Computed values

Within r²SCAN, the Cu-Al compound CuAl₅ in Pmmm is found to have a ρ of 3.637 g/cm^3, an average nearest-neighbor distance ⟨dNN⟩ of 2.714 Å, a lattice parameter along the a axis of 2.772 Å, a b of 3.907 Å, a lattice parameter c of 8.367 Å and an average distance from the Cu site to its 12 nearest neighbors of 2.743 Å.